Simulation summary

crystal; space group; functional; result
VRh2Pt6; C2/m; r²SCAN; unit cell volume (Z = 2) 264.2 Å³
Sr2Cu2CoO2S2; I4/mmm; r²SCAN; "volume of the unit cell 282.4 Å³; number of formula units Z 2"
Ga4N3P; P3m1; PBEsol; unit cell volume (8 atoms) 106.2 Å³
Ni3Al2; R-3m; r²SCAN; unit cell volume (hexagonal axes, 30 atoms) 342.9 Å³